Calculated properties

We ran r2SCAN, harmonic on BaPbF4 (barium lead fluoride) (R-3m, no. 166) and found that its edge wavenumber ratio ν_high/ν_low for the first gap in the r2SCAN lattice vibration spectrum (1 in the absence of a gap) is 1.18, its phonon zero-point energy computed with the r2SCAN functional is 30.7 meV atom⁻¹ and its harmonic vibrational entropy at 298 K from r2SCAN is 212.4 J/(mol K). When PdBr2 (P21/c) is measured, the standard entropy is 125 J/(mol K) (298 K, transpiration). When PdBr2 (C2/m) is calculated with r2SCAN+rVV10, harmonic, the edge wavenumber ratio ν_high/ν_low for the first gap in the r2SCAN lattice vibration spectrum (1 in the absence of a gap) is 1.19, the phonon zero-point energy computed with the r2SCAN functional is 24.8 meV atom⁻¹ and the harmonic vibrational entropy at 298 K from r2SCAN is 125.4 J/(mol K). We ran r2SCAN, harmonic on CaZnNF (R-3m, no. 166) (element: Zn) and found that its edge wavenumber ratio ν_high/ν_low for the first gap in the r2SCAN lattice vibration spectrum (1 in the absence of a gap) is 1, its phonon zero-point energy computed with the r2SCAN functional is 51.3 meV atom⁻¹, its harmonic vibrational entropy at 298 K from r2SCAN is 91.6 J/(mol K), its molar heat capacity at constant volume at 298 K (harmonic, r²SCAN) is 84.8 J/(mol K), its r2SCAN Zn-projected mean phonon frequency ⟨ω⟩ is 168 cm⁻¹ and its single-axis r.m.s. atomic displacement √⟨u²⟩ of Zn at T = 298 K (r2SCAN meta-GGA) is 0.083 Å. When Li4Cu2NiO5 (lithium copper nickel oxide) (C2/m, no. 12) is calculated with harmonic phonons (r2SCAN, with PBEsol+U's Born charges), the edge wavenumber ratio ν_high/ν_low for the first gap in the r2SCAN lattice vibration spectrum (1 in the absence of a gap) is 1, the phonon zero-point energy computed with the r2SCAN functional is 72.1 meV atom⁻¹, the harmonic vibrational entropy at 298 K from r2SCAN is 193 J/(mol K) and the molar heat capacity at constant volume at 298 K (harmonic, r²SCAN) is 221 J/(mol K). When Li2Ti2WOF14 (I4_1/a, no. 88) is calculated with r2SCAN+rVV10, harmonic, the edge wavenumber ratio ν_high/ν_low for the first gap in the r2SCAN lattice vibration spectrum (1 in the absence of a gap) is 1.03, the phonon zero-point energy computed with the r2SCAN functional is 61.3 meV atom⁻¹ and the harmonic vibrational entropy at 298 K from r2SCAN is 472 J/(mol K). When RhO(OH) (R3m, no. 160) is calculated with r2SCAN+D4, harmonic, the edge wavenumber ratio ν_high/ν_low for the first gap in the r2SCAN lattice vibration spectrum (1 in the absence of a gap) is 1.19, the phonon zero-point energy computed with the r2SCAN functional is 126.7 meV atom⁻¹, the harmonic vibrational entropy at 298 K from r2SCAN is 44.0 J/(mol K) and the molar heat capacity at constant volume at 298 K (harmonic, r²SCAN) is 54.0 J/(mol K). When Ba3MgS3Cl2 (P6_3/mcm, no. 193) is calculated with r2SCAN+rVV10, harmonic, the edge wavenumber ratio ν_high/ν_low for the first gap in the r2SCAN lattice vibration spectrum (1 in the absence of a gap) is 1, the phonon zero-point energy computed with the r2SCAN functional is 28.2 meV atom⁻¹ and the harmonic vibrational entropy at 298 K from r2SCAN is 328.5 J/(mol K). We ran r2SCAN+rVV10, harmonic on Cs3Sn2I2Br5 (I4/mmm, no. 139) (element: Cs) and found that its edge wavenumber ratio ν_high/ν_low for the first gap in the r2SCAN lattice vibration spectrum (1 in the absence of a gap) is 1, its phonon zero-point energy computed with the r2SCAN functional is 11.5 meV atom⁻¹, its harmonic vibrational entropy at 298 K from r2SCAN is 710 J/(mol K), its molar heat capacity at constant volume at 298 K (harmonic, r²SCAN) is 296 J/(mol K) and its r2SCAN Cs-projected mean phonon frequency ⟨ω⟩ is 40 cm⁻¹. When Fr2Ba2AsP (P4mm, no. 99) (element: Ba) is calculated with r2SCAN+rVV10, harmonic, the edge wavenumber ratio ν_high/ν_low for the first gap in the r2SCAN lattice vibration spectrum (1 in the absence of a gap) is 1.14, the phonon zero-point energy computed with the r2SCAN functional is 15.4 meV atom⁻¹, the harmonic vibrational entropy at 298 K from r2SCAN is 328.2 J/(mol K), the molar heat capacity at constant volume at 298 K (harmonic, r²SCAN) is 147.0 J/(mol K) and the r2SCAN Ba-projected mean phonon frequency ⟨ω⟩ is 79 cm⁻¹. We ran r2SCAN, harmonic on Ir2ZnAl intermetallic (Fm-3m, no. 225) (element: Zn) and found that its edge wavenumber ratio ν_high/ν_low for the first gap in the r2SCAN lattice vibration spectrum (1 in the absence of a gap) is 1.27, its phonon zero-point energy computed with the r2SCAN functional is 36.3 meV atom⁻¹, its harmonic vibrational entropy at 298 K from r2SCAN is 121.2 J/(mol K), its r2SCAN Zn-projected mean phonon frequency ⟨ω⟩ is 207 cm⁻¹, its average force constant of the Zn atoms from the r2SCAN meta-GGA is 174 N/m and its single-axis r.m.s. atomic displacement √⟨u²⟩ of Zn at T = 0 K (r2SCAN meta-GGA) is 0.0372 Å. When Nd2SbTe3 (P-4m2) is calculated with r2SCAN+rVV10, harmonic, the edge wavenumber ratio ν_high/ν_low for the first gap in the r2SCAN lattice vibration spectrum (1 in the absence of a gap) is 1, the phonon zero-point energy computed with the r2SCAN functional is 19.2 meV atom⁻¹ and the harmonic vibrational entropy at 298 K from r2SCAN is 262.2 J/(mol K). When half-Heusler TaFeSb (F-43m, no. 216) (element: Sb) is calculated with r2SCAN, harmonic, the edge wavenumber ratio ν_high/ν_low for the first gap in the r2SCAN lattice vibration spectrum (1 in the absence of a gap) is 1.14, the phonon zero-point energy computed with the r2SCAN functional is 36.3 meV atom⁻¹, the harmonic vibrational entropy at 298 K from r2SCAN is 88.8 J/(mol K), the molar heat capacity at constant volume at 298 K (harmonic, r²SCAN) is 69.0 J/(mol K), the r2SCAN Sb-projected mean phonon frequency ⟨ω⟩ is 174 cm⁻¹ and the single-axis r.m.s. atomic displacement √⟨u²⟩ of Sb at T = 298 K (r2SCAN meta-GGA) is 0.057 Å. When Gd2NF3 (P-4m2, no. 115) is calculated with harmonic phonons (r2SCAN, with PBEsol's Born charges), the edge wavenumber ratio ν_high/ν_low for the first gap in the r2SCAN lattice vibration spectrum (1 in the absence of a gap) is 1, the phonon zero-point energy computed with the r2SCAN functional is 48.7 meV atom⁻¹, the harmonic vibrational entropy at 298 K from r2SCAN is 152.4 J/(mol K) and the molar heat capacity at constant volume at 298 K (harmonic, r²SCAN) is 128.4 J/(mol K). When AlRh(BO3)2 (R-3, no. 148) (element: Al) is calculated with r2SCAN, harmonic, the edge wavenumber ratio ν_high/ν_low for the first gap in the r2SCAN lattice vibration spectrum (1 in the absence of a gap) is 1.19, the phonon zero-point energy computed with the r2SCAN functional is 110.8 meV atom⁻¹, the harmonic vibrational entropy at 298 K from r2SCAN is 103 J/(mol K), the r2SCAN Al-projected mean phonon frequency ⟨ω⟩ is 405 cm⁻¹, the average force constant of the Al atoms from the r2SCAN meta-GGA is 289 N/m and the single-axis r.m.s. atomic displacement √⟨u²⟩ of Al at T = 0 K (r2SCAN meta-GGA) is 0.0418 Å. We ran r2SCAN, harmonic on SrPa2O6 (strontium protactinium oxide) (Immm, no. 71) and found that its edge wavenumber ratio ν_high/ν_low for the first gap in the r2SCAN lattice vibration spectrum (1 in the absence of a gap) is 1, its phonon zero-point energy computed with the r2SCAN functional is 58.4 meV atom⁻¹ and its harmonic vibrational entropy at 298 K from r2SCAN is 193.5 J/(mol K). Measurements on AgGaSe2 (I-42d) find a standard entropy of 159.6 J/(mol K) (298 K, EMF). We ran r2SCAN, harmonic on chalcopyrite AgGaSe2 (I-42d) (element: Ag) and found that its edge wavenumber ratio ν_high/ν_low for the first gap in the r2SCAN lattice vibration spectrum (1 in the absence of a gap) is 1.06, its phonon zero-point energy computed with the r2SCAN functional is 25.6 meV atom⁻¹, its harmonic vibrational entropy at 298 K from r2SCAN is 164.0 J/(mol K), its r2SCAN Ag-projected mean phonon frequency ⟨ω⟩ is 72 cm⁻¹, its average force constant of the Ag atoms from the r2SCAN meta-GGA is 47 N/m and its single-axis r.m.s. atomic displacement √⟨u²⟩ of Ag at T = 0 K (r2SCAN meta-GGA) is 0.0555 Å. When LiLuO2 (lithium lutetium oxide) (I4_1/amd, no. 141) is calculated with r2SCAN, harmonic, the edge wavenumber ratio ν_high/ν_low for the first gap in the r2SCAN lattice vibration spectrum (1 in the absence of a gap) is 1, the phonon zero-point energy computed with the r2SCAN functional is 55.6 meV atom⁻¹ and the harmonic vibrational entropy at 298 K from r2SCAN is 91.6 J/(mol K). We ran r2SCAN, harmonic on MgCu2-type HoAl2 (element: Al) and found that its edge wavenumber ratio ν_high/ν_low for the first gap in the r2SCAN lattice vibration spectrum (1 in the absence of a gap) is 1.42, its phonon zero-point energy computed with the r2SCAN functional is 37.2 meV atom⁻¹, its harmonic vibrational entropy at 298 K from r2SCAN is 89.1 J/(mol K), its r2SCAN Al-projected mean phonon frequency ⟨ω⟩ is 248 cm⁻¹, its average force constant of the Al atoms from the r2SCAN meta-GGA is 104 N/m and its single-axis r.m.s. atomic displacement √⟨u²⟩ of Al at T = 0 K (r2SCAN meta-GGA) is 0.0522 Å. When SrGeN2 (P2_12_12_1, no. 19) is calculated with r2SCAN, harmonic, the edge wavenumber ratio ν_high/ν_low for the first gap in the r2SCAN lattice vibration spectrum (1 in the absence of a gap) is 1.03, the phonon zero-point energy computed with the r2SCAN functional is 65.8 meV atom⁻¹, the harmonic vibrational entropy at 298 K from r2SCAN is 84.0 J/(mol K) and the molar heat capacity at constant volume at 298 K (harmonic, r²SCAN) is 76.4 J/(mol K). When TlScS2 (P63/mmc) (element: Tl) is calculated with r2SCAN+rVV10, harmonic, the edge wavenumber ratio ν_high/ν_low for the first gap in the r2SCAN lattice vibration spectrum (1 in the absence of a gap) is 1, the phonon zero-point energy computed with the r2SCAN functional is 32.4 meV atom⁻¹, the harmonic vibrational entropy at 298 K from r2SCAN is 143.2 J/(mol K), the molar heat capacity at constant volume at 298 K (harmonic, r²SCAN) is 92.8 J/(mol K), the r2SCAN Tl-projected mean phonon frequency ⟨ω⟩ is 46 cm⁻¹ and the square root of the one-axis MSD of thallium atoms at 298 K from vdW-corrected r²SCAN is 0.146 Å. When K2TaSbO6 (Imma, no. 74) (element: Sb) is calculated with r2SCAN, harmonic, the edge wavenumber ratio ν_high/ν_low for the first gap in the r2SCAN lattice vibration spectrum (1 in the absence of a gap) is 1.09, the phonon zero-point energy computed with the r2SCAN functional is 62.8 meV atom⁻¹, the harmonic vibrational entropy at 298 K from r2SCAN is 214 J/(mol K), the r2SCAN Sb-projected mean phonon frequency ⟨ω⟩ is 243 cm⁻¹, the average force constant of the Sb atoms from the r2SCAN meta-GGA is 559 N/m and the single-axis r.m.s. atomic displacement √⟨u²⟩ of Sb at T = 0 K (r2SCAN meta-GGA) is 0.0278 Å. When YNbB4 (yttrium niobium boride) (P6/mmm, no. 191) is calculated with r2SCAN, harmonic, the edge wavenumber ratio ν_high/ν_low for the first gap in the r2SCAN lattice vibration spectrum (1 in the absence of a gap) is 1.39, the phonon zero-point energy computed with the r2SCAN functional is 87.8 meV atom⁻¹ and the harmonic vibrational entropy at 298 K from r2SCAN is 76.2 J/(mol K). When CdZn(CO3)2 (P-1, no. 2) is calculated with r2SCAN, harmonic, the edge wavenumber ratio ν_high/ν_low for the first gap in the r2SCAN lattice vibration spectrum (1 in the absence of a gap) is 1.79, the phonon zero-point energy computed with the r2SCAN functional is 101.2 meV atom⁻¹ and the harmonic vibrational entropy at 298 K from r2SCAN is 179 J/(mol K). When NaBaSi2O6 (Fm-3m, no. 225) is calculated with r2SCAN, harmonic, the edge wavenumber ratio ν_high/ν_low for the first gap in the r2SCAN lattice vibration spectrum (1 in the absence of a gap) is 1.08, the phonon zero-point energy computed with the r2SCAN functional is 65.0 meV atom⁻¹ and the harmonic vibrational entropy at 298 K from r2SCAN is 176 J/(mol K). When Hf8Pd7BeSn8 intermetallic (F-43m, no. 216) (element: Sn) is calculated with r2SCAN, harmonic, the edge wavenumber ratio ν_high/ν_low for the first gap in the r2SCAN lattice vibration spectrum (1 in the absence of a gap) is 1.04, the phonon zero-point energy computed with the r2SCAN functional is 26.8 meV atom⁻¹, the harmonic vibrational entropy at 298 K from r2SCAN is 886 J/(mol K), the r2SCAN Sn-projected mean phonon frequency ⟨ω⟩ is 139 cm⁻¹, the average force constant of the Sn atoms from the r2SCAN meta-GGA is 147 N/m and the single-axis r.m.s. atomic displacement √⟨u²⟩ of Sn at T = 0 K (r2SCAN meta-GGA) is 0.0341 Å. We ran r2SCAN+rVV10, harmonic on Cs2Na2BaSb2 (cesium sodium barium antimonide) (R-3m, no. 166) (element: Ba) and found that its edge wavenumber ratio ν_high/ν_low for the first gap in the r2SCAN lattice vibration spectrum (1 in the absence of a gap) is 1.36, its phonon zero-point energy computed with the r2SCAN functional is 16.4 meV atom⁻¹, its harmonic vibrational entropy at 298 K from r2SCAN is 350.0 J/(mol K), its r2SCAN Ba-projected mean phonon frequency ⟨ω⟩ is 64 cm⁻¹, its average force constant of the Ba atoms from the r2SCAN meta-GGA is 42 N/m and its single-axis r.m.s. atomic displacement √⟨u²⟩ of Ba at T = 0 K (r2SCAN meta-GGA) is 0.0486 Å. When La2Ni2Sn (Immm) is calculated with r2SCAN, harmonic, the edge wavenumber ratio ν_high/ν_low for the first gap in the r2SCAN lattice vibration spectrum (1 in the absence of a gap) is 1, the phonon zero-point energy computed with the r2SCAN functional is 18.6 meV atom⁻¹ and the harmonic vibrational entropy at 298 K from r2SCAN is 225.5 J/(mol K). When YbHgSn intermetallic (P6_3mc, no. 186) (element: Hg) is calculated with r2SCAN, harmonic, the edge wavenumber ratio ν_high/ν_low for the first gap in the r2SCAN lattice vibration spectrum (1 in the absence of a gap) is 1.11, the phonon zero-point energy computed with the r2SCAN functional is 15.7 meV atom⁻¹, the harmonic vibrational entropy at 298 K from r2SCAN is 151.5 J/(mol K), the r2SCAN Hg-projected mean phonon frequency ⟨ω⟩ is 70 cm⁻¹, the average force constant of the Hg atoms from the r2SCAN meta-GGA is 73 N/m and the single-axis r.m.s. atomic displacement √⟨u²⟩ of Hg at T = 0 K (r2SCAN meta-GGA) is 0.0396 Å. When HfSi31 (hafnium silicide) (I-43m, no. 217) is calculated with r2SCAN, harmonic, the edge wavenumber ratio ν_high/ν_low for the first gap in the r2SCAN lattice vibration spectrum (1 in the absence of a gap) is 1, the phonon zero-point energy computed with the r2SCAN functional is 59.7 meV atom⁻¹ and the harmonic vibrational entropy at 298 K from r2SCAN is 646 J/(mol K). We ran r2SCAN, harmonic on CaCu3Zn2 (P6/mmm) and found that its edge wavenumber ratio ν_high/ν_low for the first gap in the r2SCAN lattice vibration spectrum (1 in the absence of a gap) is 1, its phonon zero-point energy computed with the r2SCAN functional is 27.9 meV atom⁻¹ and its harmonic vibrational entropy at 298 K from r2SCAN is 212.4 J/(mol K). We ran r2SCAN, harmonic on Zr3Ni3Sb4 (zirconium nickel antimonide) (I-43d, no. 220) (element: Sb) and found that its edge wavenumber ratio ν_high/ν_low for the first gap in the r2SCAN lattice vibration spectrum (1 in the absence of a gap) is 1.13, its phonon zero-point energy computed with the r2SCAN functional is 29.4 meV atom⁻¹, its harmonic vibrational entropy at 298 K from r2SCAN is 342 J/(mol K), its r2SCAN Sb-projected mean phonon frequency ⟨ω⟩ is 142 cm⁻¹, its average force constant of the Sb atoms from the r2SCAN meta-GGA is 164 N/m and its single-axis r.m.s. atomic displacement √⟨u²⟩ of Sb at T = 0 K (r2SCAN meta-GGA) is 0.0336 Å. When ReTe2 (rhenium telluride) (P2_1/c, no. 14) (element: Te) is calculated with r2SCAN+rVV10, harmonic, the edge wavenumber ratio ν_high/ν_low for the first gap in the r2SCAN lattice vibration spectrum (1 in the absence of a gap) is 1, the phonon zero-point energy computed with the r2SCAN functional is 29.5 meV atom⁻¹, the harmonic vibrational entropy at 298 K from r2SCAN is 101.1 J/(mol K), the r2SCAN Te-projected mean phonon frequency ⟨ω⟩ is 160 cm⁻¹, the average force constant of the Te atoms from the r2SCAN meta-GGA is 209 N/m and the single-axis r.m.s. atomic displacement √⟨u²⟩ of Te at T = 0 K (r2SCAN meta-GGA) is 0.0307 Å.